amorphous Sn59In41 oxide
functional: r2SCAN with HSE06's shift
remark: a learned potential made the glass
calculated Tauc band gap: 2.149 eV
index of refraction (n) for 633 nm light: 2.092

amorphous Ta50Ti30Pb20 oxide
functional: r2SCAN
remark: a learned potential made the glass
static dielectric constant: 25.7